Calculated properties

CuSbF4 (Cmmm) by PBEsol => cell volume 176.9 Å³, number of formula units Z 2
WFe2Pt3 (P4/mmm) by r²SCAN => cell volume (Z = 1) 86.16 Å³
Br₆Cu₂Tc (R-3) by r2SCAN+rVV10 => cell volume (hexagonal axes) 677.4 Å³, number of formula units Z 3
Ta5Mo (P-1) by PBEsol => cell volume (6 atoms) 103.2 Å³, volume per atom 17.21 Å³
Nb (Im-3m) by MACE-MPA-0 (machine-learned potential) => cell volume 36.50 Å³, number of atoms in the cell 2
As₂Cu₂Zr (P-3m1) by SOGGA11 => cell volume (5 atoms) 89.54 Å³
NbP (P2₁/m) by PBEsol => cell volume (4 atoms) 59.64 Å³
Cs₂I₃Rb (C2/m) by HSEsol => cell volume 1292 Å³, number of formula units Z 4
HfTe (P-6m2) by MS-PBEl => cell volume (2 atoms) 45.83 Å³, volume per atom 22.91 Å³
B2 MgAg (Pm-3m) by LAK => cell volume 38.13 Å³, number of atoms in the cell 2, volume per atom 19.07 Å³
RuCu2Al2 (P3m1) by r²SCAN => cell volume (Z = 1) 71.76 Å³, volume per atom 14.35 Å³
CaIrSn (Pnma) by r2SCAN+rVV10 => cell volume (Z = 4) 257.6 Å³
AlCoHf₄ (I422) by PET-OMat-S (machine-learned potential) => cell volume (12 atoms) 228.0 Å³, volume per atom 19.00 Å³
NpO₁₂Y₆ (R-3) by r²SCAN => cell volume (hexagonal axes) 798.6 Å³, number of atoms in the cell 57
Mo₃Nb₄Ru (Pmmm) by PBEsol => cell volume (8 atoms) 128.6 Å³
AgPdTa (Ama2) by HISS => cell volume (Z = 4) 194.0 Å³